DFT results

| formula | symmetry | case | method | result |
|---|---|---|---|---|
| SrMg7Zn5 | Imm2 | - | r2SCAN | optical absorption per unit volume of a small spherical particle in water between 400 and 700 nm 9.8 μm²/μm³; optical absorption per unit volume of a small spherical particle in water between 700 and 1350 nm 2.4 μm²/μm³ |
| CuInZrTe2Se | Cmcm | - | r²SCAN+rVV10 | heat of formation -0.74 eV atom⁻¹ |
| BaCa2P2 | P-3m1 | (10-10) surface, ending in half a plane of Ba over CaP, from the bulk band edges | HSE06 | surface electron affinity (EA) 1.11 eV |
| chromium antimony triselenide | P21/m | - | r²SCAN+rVV10 | Cr spin moment magnitude (with SOC) 3.02 μ_B; net spin magnetisation including spin-orbit coupling 3.00 μB per formula unit |